First-principles data

Compound, Space group, Theory, Result
monoclinic InCdPbBr5, No. 15, r2SCAN+rVV10, distance to the convex hull 86 meV/atom; E_coh per atom 2.70 eV/atom; density ρ 4.84 g/cm³; SOC-corrected formation energy -0.853 eV/atom
La2GeBr2, R-3m, r2SCAN+rVV10, distance to the convex hull 0.0 meV/atom; E_coh per atom 4.83 eV/atom; density ρ 5.07 g/cm³
monoclinic LaPb2KSe4, No. 10, r2SCAN+rVV10, distance to the convex hull 57 meV/atom; E_coh per atom 4.10 eV/atom; density ρ 6.31 g/cm³; SOC-corrected formation energy -1.267 eV/atom
Cs3BiO3, P213, r2SCAN+rVV10, distance to the convex hull 0.0 meV/atom; E_coh per atom 3.46 eV/atom; density ρ 5.73 g/cm³; SOC-corrected formation energy -1.505 eV/atom
triclinic C14H7Cl2FN2O3, No. 2, r2SCAN+rVV10, distance to the convex hull 345 meV/atom; E_coh per atom 5.25 eV/atom; density ρ 1.76 g/cm³
triclinic NpBr4Cl2, No. 2, r2SCAN+rVV10, distance to the convex hull 71 meV/atom; E_coh per atom 3.20 eV/atom; density ρ 4.68 g/cm³; SOC-corrected formation energy -1.313 eV/atom
monoclinic CH4EuNaO7P2, No. 14, r2SCAN+rVV10, distance to the convex hull 64 meV/atom; E_coh per atom 4.90 eV/atom; density ρ 3.67 g/cm³
monoclinic RuCsH2F8, No. 12, r2SCAN, distance to the convex hull 27 meV/atom; E_coh per atom 3.68 eV/atom; density ρ 3.25 g/cm³